Calculated properties

[hybrid DFT (HSE06)] monoclinic PtTe₂S₆ (No. 12): computed Eg^dir = 1.29 eV, computed band-gap energy (incl. SOC) = 1.14 eV, computed direct band gap with SOC = 1.25 eV